{"compound": "barium iron rhodium oxide Ba3FeRhO6", "space_group": "R-3c", "system": "at 300 K", "method": "r2SCAN+U", "frequency below which heat is carried in 100 nm grains (50%) [cm-1]": 78, "frequency below which heat is carried in 100 nm grains (90%) [cm-1]": 247}
{"compound": "Sr2CuB2O6", "space_group": "P2_1/c", "system": "at 300 K", "method": "DFT (r2SCAN)", "frequency below which heat is carried in 100 nm grains (50%) [cm-1]": 64, "frequency below which heat is carried in 100 nm grains (90%) [cm-1]": 164}
{"compound": "Ba3Mn2O8 (barium manganate(V))", "space_group": "R-3m", "system": "at 300 K", "method": "r2SCAN+U", "frequency below which heat is carried in 100 nm grains (50%) [cm-1]": 69, "frequency below which heat is carried in 100 nm grains (90%) [cm-1]": 340}
{"compound": "RbHB2P2O9", "space_group": "P2_1/c", "system": "at 300 K", "method": "DFT (r2SCAN)", "frequency below which heat is carried in 100 nm grains (50%) [cm-1]": 165, "frequency below which heat is carried in 100 nm grains (90%) [cm-1]": 511}
{"compound": "YLF (yttrium lithium fluoride)", "system": "at 600 K", "method": "DFT (r2SCAN)", "frequency below which heat is carried in 100 nm grains (50%) [cm-1]": 70, "frequency below which heat is carried in 100 nm grains (90%) [cm-1]": 270}
{"compound": "cesium praseodymium mercury selenide CsPrHgSe3", "space_group": "Cmcm", "system": "at 300 K", "method": "r2SCAN+rVV10", "frequency below which heat is carried in 100 nm grains (50%) [cm-1]": 35, "frequency below which heat is carried in 100 nm grains (90%) [cm-1]": 91}
{"compound": "Ba3HfV2O9", "space_group": "C2", "system": "at 300 K", "method": "r2SCAN+U", "frequency below which heat is carried in 100 nm grains (50%) [cm-1]": 74, "frequency below which heat is carried in 100 nm grains (90%) [cm-1]": 252}
{"compound": "CdBeSe2", "space_group": "Cm", "system": "at 600 K", "method": "DFT (r2SCAN)", "frequency below which heat is carried in 100 nm grains (50%) [cm-1]": 47, "frequency below which heat is carried in 100 nm grains (90%) [cm-1]": 132}